DFT results

1. LiFeScS3 in P6_322: r2SCAN meta-GGA unit-cell volume 204.2 Å³, number of formula units Z 2
2. Tl2In2Ga2Te9 in P-4: r²SCAN+rVV10 unit-cell volume (15 atoms) 489.5 Å³
3. ThSi2-type YSi2 in I4_1/amd: PET-MAD-S 1.6 (machine-learned potential) volume of the conventional unit cell (Z = 4) 229.8 Å³, volume per atom 19.15 Å³
4. MgCd2HgSe4 in I-42m: PET-MAD-S 1.6 (machine-learned potential) cell volume 454.3 Å³, number of formula units Z 2
5. PrTi2Al20 in Fd-3m: r2SCAN meta-GGA unit-cell volume 3132 Å³, number of formula units Z 8, volume per atom 17.02 Å³
6. BaSi2O5 in Pnma: HSEsol unit cell volume 473.3 Å³, number of formula units Z 4
7. CdHg3S4 in P-43m: Stillinger-Weber (force field) cell volume V 200.5 Å³, number of formula units Z 1
8. NiIr2O5 in Cmcm: r²SCAN+U unit cell volume (32 atoms) 380.5 Å³
9. K2MoOCl5 in I4mm: MACE-MPA-0 (machine-learned potential) volume of the unit cell 478.3 Å³, number of atoms in the cell 18
10. Ta4WV in P4/mmm: r2SCAN meta-GGA unit-cell volume 101.3 Å³, number of formula units Z 1
11. CoPd2 in I4/mmm: r2SCAN meta-GGA volume of the unit cell (Z = 2) 82.74 Å³
12. Mn4Zn3GaPb4 in Amm2: DFT (PBEsol) (remark: not the ground state) unit cell volume (Z = 2) 427.8 Å³
13. B4N3P in Imm2: GFN1-xTB (tight binding) unit cell volume 161.4 Å³, number of atoms in the cell 16, volume per atom 10.08 Å³
14. Ag2AlGaCl2Br6 in P1: DFT (PBEsol) cell volume V 372.0 Å³, number of formula units Z 1, volume per atom 31.00 Å³
15. Rb2PtH2 in I4/mmm: r²SCAN+rVV10 unit cell volume (Z = 2) 257.8 Å³
16. willemite-II Si3N4: MACE-MPA-0+D3(BJ) (machine-learned potential) unit cell volume (Z = 4) 268.2 Å³
17. TiSBr in Pmmn: rev-vdW-DF2 unit cell volume 127.9 Å³, number of formula units Z 2, volume per atom 21.32 Å³
18. Ba2SrGeO in P4/mmm: r²SCAN+rVV10 cell volume V (5 atoms) 144.4 Å³
19. Mg3S2Se in Immm: r²SCAN-L unit cell volume 218.8 Å³, number of formula units Z 2
20. CsNbO3 in R3m: r2SCAN meta-GGA unit cell volume (hexagonal axes, 15 atoms) 230.8 Å³
21. ordered In0.5Ga0.5N in Pmc2_1: DFT (PBEsol) volume of the conventional unit cell 106.3 Å³, number of atoms in the cell 8
22. ScBH in R-3m: DFT (PBE) volume of the unit cell (hexagonal axes) 169.9 Å³, number of formula units Z 6
23. NbSnS2Se2 in Cm: rev-vdW-DF2 unit-cell volume 286.2 Å³, number of formula units Z 2, volume per atom 23.85 Å³
24. orthorhombic KH2AsO4: HSE06 hybrid DFT unit cell volume (Z = 8) 864.6 Å³